Computed values

With r²SCAN, we obtain for Ba2Au3In4Sb [P-4m2] a permittivity at 633 nm (ε1) of -2.8 and a permittivity at 633 nm (ε2) of 18.

Calculations on La8RuGa2 [C2/m] with r²SCAN yield a permittivity at 633 nm (ε1) of -4.1 and a permittivity at 633 nm (ε2) of 27.

With r²SCAN, we obtain for RhGa3 [Cmcm] a permittivity at 633 nm (ε1) of 6.6 and a permittivity at 633 nm (ε2) of 21.

Calculations on Ca2Pd4CuGa3 [P-4m2] with r²SCAN yield a permittivity at 633 nm (ε1) of -12 and a permittivity at 633 nm (ε2) of 13.

Calculations on Zr5Ru6Sn [Immm] with r²SCAN yield a permittivity at 633 nm (ε1) of 13 and a permittivity at 633 nm (ε2) of 22.

Calculations on Ag4PoSe [Amm2] with r²SCAN yield a permittivity at 633 nm (ε1) of 9.1 and a permittivity at 633 nm (ε2) of 8.1.

Calculations on Pt7Ga [Fm-3m] with r²SCAN yield a permittivity at 633 nm (ε1) of -14 and a permittivity at 633 nm (ε2) of 21.

Calculations on NdNi2Sb2 [I4/mmm] with r²SCAN yield a permittivity at 633 nm (ε1) of -0.32 and a permittivity at 633 nm (ε2) of 16.

Calculations on Ag2CdGeO4 [I-4] with r²SCAN yield a permittivity at 633 nm (ε1) of 5.6 and a permittivity at 633 nm (ε2) of 1.0.

Calculations on CaLa2YRh [P4/mmm] with r²SCAN yield a permittivity at 633 nm (ε1) of -3.9 and a permittivity at 633 nm (ε2) of 15.

Calculations on ZrRuPdIn [F-43m] with r²SCAN yield a permittivity at 633 nm (ε1) of 5.2 and a permittivity at 633 nm (ε2) of 16.

Calculations on Ta2PdS5 [Cmcm] with r2SCAN+rVV10 yield a permittivity at 633 nm (ε1) of 9.9 and a permittivity at 633 nm (ε2) of 6.9.